Calculated properties

| compound | symmetry | functional | result |
|---|---|---|---|
| As3 Cu1 Na3 | C2/m | r2SCAN | energy above hull 20 meV/atom; cohesive energy 2.68 eV/atom; states at Fermi level 0.25 per eV per atom; unenhanced Sommerfeld coefficient 4.06 mJ/(mol K²); density 4.09 g/cm³ |
| pentlandite-type Co9Se8 | - | r2SCAN | energy above hull 88 meV/atom; cohesive energy 3.89 eV/atom; states at Fermi level 0.53 per eV per atom; unenhanced Sommerfeld coefficient 21.2 mJ/(mol K²); density 6.82 g/cm³ |
| Fe1 Sn2 Y1 | P-1 | r2SCAN | energy above hull 227 meV/atom; cohesive energy 4.08 eV/atom; states at Fermi level 0.27 per eV per atom; unenhanced Sommerfeld coefficient 2.56 mJ/(mol K²); density 6.78 g/cm³; formation energy with spin-orbit coupling -0.252 eV/atom |
| Hf2NiAg3 | P4mm | r2SCAN | energy above hull 107 meV/atom; cohesive energy 4.43 eV/atom; states at Fermi level 0.24 per eV per atom; unenhanced Sommerfeld coefficient 3.42 mJ/(mol K²); density 11.86 g/cm³; formation energy with spin-orbit coupling -0.100 eV/atom |